{"compound": "monoclinic NaCoTiSe3", "space_group": "P21/m", "method": "r2SCAN meta-GGA", "minimum cobalt–selenium bond distance d_min [Å]": 2.36, "minimum titanium–selenium bond distance d_min [Å]": 2.53, "minimum sodium–selenium bond distance d_min [Å]": 2.94}
{"compound": "CrPd6Ga", "space_group": "P4/mmm", "method": "r2SCAN meta-GGA", "minimum palladium–gallium bond distance d_min [Å]": 2.74, "nearest-neighbour Pd–Pd distance [Å]": 2.74, "minimum chromium–palladium bond distance d_min [Å]": 2.75}
{"compound": "monoclinic K3Nd2SbTe6", "space_group": "C2/m", "method": "r2SCAN+rVV10", "minimum antimony–tellurium bond distance d_min [Å]": 3.09, "minimum neodymium–tellurium bond distance d_min [Å]": 3.18, "minimum potassium–tellurium bond distance d_min [Å]": 3.48}
{"compound": "orthorhombic CaMn5P3", "space_group": "Cmcm", "method": "r2SCAN meta-GGA", "minimum manganese–phosphorus bond distance d_min [Å]": 2.33, "minimum calcium–phosphorus bond distance d_min [Å]": 3.02}
{"compound": "monoclinic C13H9Cu2N3O4", "space_group": "Pc", "method": "r2SCAN+rVV10", "minimum copper–nitrogen bond distance d_min [Å]": 1.80}
{"compound": "trigonal Ba3Ag2Zn2P4", "space_group": "P-3m1", "method": "r2SCAN+rVV10", "minimum zinc–phosphorus bond distance d_min [Å]": 2.45, "minimum silver–phosphorus bond distance d_min [Å]": 2.51, "minimum barium–phosphorus bond distance d_min [Å]": 3.24}
{"compound": "tetragonal BaCoRuGe2", "space_group": "I-4m2", "method": "r2SCAN meta-GGA", "minimum cobalt–germanium bond distance d_min [Å]": 2.37, "minimum ruthenium–germanium bond distance d_min [Å]": 2.37, "minimum barium–germanium bond distance d_min [Å]": 3.46}
{"compound": "orthorhombic Ba3SnTeS4", "space_group": "Cmcm", "method": "r2SCAN+rVV10", "minimum tin–sulfur bond distance d_min [Å]": 2.35, "minimum barium–sulfur bond distance d_min [Å]": 3.06, "minimum barium–tellurium bond distance d_min [Å]": 3.47}